Calculated properties

According to r²SCAN+D4, Ag2S in R-3m has a unit cell volume (hexagonal axes) of 411.7 Å³ and a number of formula units Z of 6.